DFT results

1. Zn2BeTe3 (space group Cmc21): DFT (r2SCAN) unit cell volume (24 atoms) 634.8 Å³
2. Bi3CaO4Cl3 (space group I4mm): r²SCAN+rVV10 unit cell volume 400.6 Å³, number of formula units Z 2
3. C14 Cr2Ti (space group P63/mmc): BLYP unit cell volume 166.2 Å³, number of atoms in the cell 12, volume per atom 13.85 Å³
4. NiSnTe (space group Pmn21): DFT (r2SCAN) unit cell volume 129.6 Å³, number of formula units Z 2
5. Al2InGaTe3Se (space group Immm): DFT (PBEsol) unit cell volume 391.6 Å³, number of formula units Z 2
6. Cs4KSiBiAs2 (space group P21/m): DFT (r2SCAN) unit cell volume 754.7 Å³, number of formula units Z 2
7. ordered IrPTe0.25Se0.75 (space group R3): PET-OMAD-S (machine-learned potential) unit cell volume (hexagonal axes, 36 atoms) 604.3 Å³
8. SnMo3SiN5 (space group P2/m): r²SCAN+rVV10 unit cell volume 980.0 Å³, number of formula units Z 8